Simulation summary

We ran r2SCAN+rVV10 on MgHg2CdTe4 [I-42m] and found that its magnetic moment is 0.00 μB per formula unit.